Computed values

formula & method & calculated bandgap of Al0.625In0.375N [eV] & calculated bandgap of Ga0.8125In0.1875N [eV] \\
\hline
Al$_{0.625}$In$_{0.375}$N/Ga$_{0.8125}$In$_{0.1875}$N interface on a (0001) GaN substrate & HSE06 with spin–orbit coupling & 2.795 & 2.385 \\